DFT results

Bi2Se2S (space group #62)
functional: HSE06+D3
total magnetic moment: 0.00 μB/formula unit

NaMgPS4 (space group #82)
functional: r²SCAN
total magnetic moment: 0.00 μB per formula unit

RbLi3TiS4 (space group #215)
functional: HSEsol
total spin moment per formula unit: 0.00 μB

CaHo4N4 (space group #10)
functional: r²SCAN
remark: 4f moments left out; the magnetic order is undecided
net moment: 0.55 μB/formula unit